* SrMgZn2Ga2 (P-3m1): r2SCAN energy above hull 41 meV/atom, cohesive energy 2.36 eV/atom, states at Fermi level 0.31 per eV per atom, unenhanced Sommerfeld coefficient 4.44 mJ/(mol K²), density 5.13 g/cm³
* ordered LaIr₂Ge₁.₅Si₀.₅ (P-4m2): r2SCAN energy above hull 19 meV/atom, cohesive energy 6.18 eV/atom, states at Fermi level 0.56 per eV per atom, unenhanced Sommerfeld coefficient 6.55 mJ/(mol K²), density 11.63 g/cm³, formation energy with spin-orbit coupling -0.906 eV/atom
* Ba₂Mg₃In₄Al (P-4m2): r2SCAN energy above hull 43 meV/atom, cohesive energy 2.62 eV/atom, states at Fermi level 0.39 per eV per atom, unenhanced Sommerfeld coefficient 9.2 mJ/(mol K²), density 4.83 g/cm³
* LiBa₂Ag₄Al₅ (Amm2): r2SCAN energy above hull 3 meV/atom, cohesive energy 3.22 eV/atom, states at Fermi level 0.39 per eV per atom, unenhanced Sommerfeld coefficient 11.0 mJ/(mol K²), density 5.30 g/cm³
* Sr₂MnRh₃Ge₄ (P-4m2): r2SCAN energy above hull 131 meV/atom, cohesive energy 4.50 eV/atom, states at Fermi level 0.66 per eV per atom, unenhanced Sommerfeld coefficient 15.5 mJ/(mol K²), density 7.21 g/cm³
* V₃GeN (Cmcm): r2SCAN energy above hull 15 meV/atom, cohesive energy 5.34 eV/atom, states at Fermi level 0.73 per eV per atom, unenhanced Sommerfeld coefficient 8.60 mJ/(mol K²), density 6.78 g/cm³
* Mg2HfPd3 (P4/mmm): r2SCAN energy above hull 18 meV/atom, cohesive energy 4.38 eV/atom, states at Fermi level 0.47 per eV per atom, unenhanced Sommerfeld coefficient 6.72 mJ/(mol K²), density 8.98 g/cm³, formation energy with spin-orbit coupling -0.700 eV/atom
* La₃Mg₇Cu₄ (C2/m): r2SCAN energy above hull 57 meV/atom, cohesive energy 2.92 eV/atom, states at Fermi level 0.71 per eV per atom, unenhanced Sommerfeld coefficient 23.4 mJ/(mol K²), density 4.44 g/cm³